Within DFT-PBEsol, cubic tantalum monoboride (TaB) (Fm-3m) is found to have a unit cell volume of 94.86 Å³, a number of formula units Z of 4 and a volume per atom of 11.86 Å³.
Within PET-MAD-S 1.6+D3(BJ) (machine-learned potential), Hg3Ga3Te2SeI3 (P31m) is found to have a unit cell volume of 381.0 Å³ and a number of formula units Z of 1.
Ba12V4O19 (C2/m) was studied in DFT-r2SCAN, where its unit cell volume (70 atoms) equals 1254 Å³.
Within DFT-HSE06, perovskite potassium trifluoromagnesate is found to have a unit cell volume of 64.25 Å³, a number of formula units Z of 1 and a volume per atom of 12.85 Å³.
Within PET-OMAD-S+D3(BJ) (machine-learned potential), tetragonal niobium(V) fluoride (NbF5) (P4/n) is found to have a unit cell volume of 168.8 Å³ and a number of formula units Z of 2.
trigonal Sb2STe2 (P3m1) was studied in PBE+D3(BJ), where its unit cell volume equals 427.0 Å³ and its number of atoms in the cell equals 15.
Within DFT-r2SCAN, orthorhombic Ba2Ti3NbAs4O2 (Cmmm) is found to have a unit cell volume (24 atoms) of 491.5 Å³.
tetragonal TiCo5As (P4/mmm) was studied in PET-OMat-S (machine-learned potential), where its unit cell volume equals 86.15 Å³ and its number of atoms in the cell equals 7.
Zr3TiCu2 (P4mm) was studied in DFT-r2SCAN, where its unit cell volume equals 109.5 Å³ and its number of formula units Z equals 1.
tetragonal TaPd2Zn (P4/mmm) was studied in DFT-PBEsol, where its unit cell volume (4 atoms) equals 58.92 Å³ and its volume per atom equals 14.73 Å³.
Within DFT-r2SCAN, Bi2MgGeTe5 (P3m1) is found to have a unit cell volume of 289.6 Å³, a number of formula units Z of 1 and a volume per atom of 32.18 Å³.
CaAgP (P63/mmc) was studied in revTPSS, where its unit cell volume equals 123.8 Å³ and its number of formula units Z equals 2.
zinc-blende indium monoarsenide (F-43m) was studied in DFT-PBEsol, where its unit cell volume equals 224.7 Å³ and its number of atoms in the cell equals 8.
monoclinic Mg2Pd5 (C2/m) was studied in DFT-r2SCAN, where its unit cell volume equals 215.0 Å³, its number of formula units Z equals 2 and its volume per atom equals 15.36 Å³.
Within DFT-r2SCAN, trigonal Lu2HfN3 (P-3m1) is found to have a unit cell volume of 75.42 Å³ and a number of atoms in the cell of 6.
Within HISS, Sc4TiNbIn6 (I4/mmm) is found to have a unit cell volume of 509.0 Å³ and a number of atoms in the cell of 24.
Within DFT-r2SCAN, cubic Cs2NaSbF6 (Fm-3m) is found to have a unit cell volume (Z = 4) of 740.8 Å³ and a volume per atom of 18.52 Å³.
monoclinic SnPtS2Se2 (C2/m) was studied in rVV10, where its unit cell volume equals 285.5 Å³, its number of formula units Z equals 2 and its volume per atom equals 23.79 Å³.
hexagonal boron monoarsenide (BAs) (P63/mmc) was studied in DFT (LDA), where its unit cell volume equals 69.92 Å³ and its number of atoms in the cell equals 4.
PtCuNi2 (P4/mmm) was studied in DFT-HSE06, where its unit cell volume (Z = 1) equals 51.39 Å³.
Within DFT-r2SCAN, orthorhombic SrPdO3 (Cmcm) is found to have a unit cell volume of 246.4 Å³ and a number of atoms in the cell of 20.
WCo2 (P-3m1) was studied in DFT (LDA), where its unit cell volume equals 35.16 Å³, its number of atoms in the cell equals 3 and its volume per atom equals 11.72 Å³.
orthorhombic Au6Cu2Zn (Fmmm) was studied in PET-OMat-S (machine-learned potential), where its unit cell volume (Z = 4) equals 582.8 Å³ and its volume per atom equals 16.19 Å³.
orthorhombic LiBaFeTe3 (Cmcm) was studied in DFT-r2SCAN, where its unit cell volume (24 atoms) equals 740.4 Å³.